First-principles data

Within r2SCAN meta-GGA, Au7 Ba2 Mg12 [P-6, No. 174] is found to have an E above hull of 0.0 meV per atom, a cohesive energy of the solid of 2.87 eV/atom, an electronic DOS g(EF) of 0.44 per eV per atom, an unrenormalised electronic heat capacity coefficient of 21.8 mJ/(mol K²), a density ρ of 6.90 g/cm³ and a formation energy with SOC of -0.570 eV/atom.